{"compound": "trigonal Al1 In1 P1 Sb1", "space_group": "P3m1", "method": "DFT (r2SCAN)", "Hill-averaged shear modulus GH [GPa]": 32.30, "VRH-averaged elastic modulus E [GPa]": 82.33, "c11 [GPa]": 108.2, "c12 [GPa]": 41.42, "c13 [GPa]": 29.38}
{"compound": "trigonal Ti-W-Ta-Co compound TiW2TaCo8", "space_group": "P3m1", "method": "MACE-MPA-0 (machine-learned potential)", "Hill-averaged shear modulus GH [GPa]": 79.87, "VRH-averaged elastic modulus E [GPa]": 212.7, "c11 [GPa]": 341.8, "c12 [GPa]": 157.0, "c13 [GPa]": 147.0, "c33 [GPa]": 311.4}
{"compound": "orthorhombic Ca1 Mg2 S2 Se1", "space_group": "Immm", "method": "PET-MAD-S 1.6 (machine-learned potential)", "Hill-averaged shear modulus GH [GPa]": 44.60, "VRH-averaged elastic modulus E [GPa]": 109.0, "frequency of the highest optical mode at Γ in the computed cell [cm⁻¹]": 293.4, "ΔE_mix vs. Immm CaMg2S3 and Immm CaMg2Se3 [meV atom⁻¹]": 8.661, "Poisson's ratio (Hill)": 0.222, "longitudinal sound velocity vl (polycrystalline) [km/s]": 6.327}
{"compound": "monoclinic gold cadmium aluminum telluride (AuCdAlTe3)", "space_group": "Cm", "method": "DFT-PBEsol", "Hill-averaged shear modulus GH [GPa]": 16.80, "VRH-averaged elastic modulus E [GPa]": 45.32, "Poisson's ratio (Hill)": 0.349, "longitudinal sound velocity vl (polycrystalline) [km/s]": 3.363, "polycrystalline shear wave velocity [km/s]": 1.621, "Debye characteristic temperature from elastic data [K]": 172.4}
{"compound": "tetragonal chromium platinum antimonide (CrPt6Sb)", "space_group": "P4/mmm", "method": "MACE-MPA-0 (machine-learned potential)", "Hill-averaged shear modulus GH [GPa]": 45.54, "VRH-averaged elastic modulus E [GPa]": 127.1, "c11 [GPa]": 264.8, "c12 [GPa]": 172.3, "c13 [GPa]": 176.5, "c33 [GPa]": 245.6}
{"compound": "tetragonal hafnium zirconium niobium nitride (HfZrNb4N2)", "space_group": "P4mm", "system": "1/1 superlattice", "method": "PET-OMAD-S (machine-learned potential)", "Hill-averaged shear modulus GH [GPa]": 56.32, "VRH-averaged elastic modulus E [GPa]": 152.8, "frequency of the highest optical mode at Γ in the computed cell [cm⁻¹]": 518.5, "Poisson's ratio (Hill)": 0.356, "longitudinal sound velocity vl (polycrystalline) [km/s]": 5.187, "polycrystalline shear wave velocity [km/s]": 2.451}
{"compound": "Ba5Bi2OTe", "space_group": "P4/mmm", "method": "MACE-MPA-0 (machine-learned potential)", "Hill-averaged shear modulus GH [GPa]": 16.53, "VRH-averaged elastic modulus E [GPa]": 41.85, "c11 [GPa]": 56.11, "c12 [GPa]": 18.84, "c13 [GPa]": 15.52, "c33 [GPa]": 55.85}
{"compound": "tetragonal lutetium iron gallium carbide (Lu2FeGaC)", "space_group": "P4/mmm", "method": "PET-OMat-S (machine-learned potential)", "Hill-averaged shear modulus GH [GPa]": 66.77, "VRH-averaged elastic modulus E [GPa]": 166.8, "c11 [GPa]": 229.9, "c12 [GPa]": 21.80, "c13 [GPa]": 46.02, "c33 [GPa]": 330.7}
{"compound": "orthorhombic Cl2 H5 N1", "space_group": "Imm2", "method": "PBEsol+D3", "Hill-averaged shear modulus GH [GPa]": 6.51, "VRH-averaged elastic modulus E [GPa]": 17.87, "Poisson's ratio (Hill)": 0.373}
{"compound": "orthorhombic potassium silver chloride (K2AgCl)", "space_group": "Cmcm", "method": "DFT-PBEsol", "Hill-averaged shear modulus GH [GPa]": 7.19, "VRH-averaged elastic modulus E [GPa]": 18.39, "Poisson's ratio (Hill)": 0.279, "longitudinal sound velocity vl (polycrystalline) [km/s]": 2.906, "polycrystalline shear wave velocity [km/s]": 1.609, "Debye characteristic temperature from elastic data [K]": 166.2}
{"compound": "monoclinic Cd4 S7 Se1 Sn2", "space_group": "Pm", "method": "PET-MAD-S 1.6 (machine-learned potential)", "Hill-averaged shear modulus GH [GPa]": 12.98, "VRH-averaged elastic modulus E [GPa]": 34.07, "frequency of the highest optical mode at Γ in the computed cell [cm⁻¹]": 346.4, "ΔE_mix vs. I-42m Cd2SnSe4 and I-42m Cd2SnS4 [meV atom⁻¹]": 1.221, "Poisson's ratio (Hill)": 0.312, "longitudinal sound velocity vl (polycrystalline) [km/s]": 3.314}
{"compound": "Fe6Pd3PtNi4", "space_group": "P1", "method": "MACE-MPA-0 (machine-learned potential)", "Hill-averaged shear modulus GH [GPa]": 63.97, "VRH-averaged elastic modulus E [GPa]": 170.6, "frequency of the highest optical mode at Γ in the computed cell [cm⁻¹]": 240.8, "ΔE_mix vs. C2/m Fe3Pt2Ni2 and C2/m Fe3Pd2Ni2 [meV atom⁻¹]": -0.123, "Poisson's ratio (Hill)": 0.334, "longitudinal sound velocity vl (polycrystalline) [km/s]": 5.075}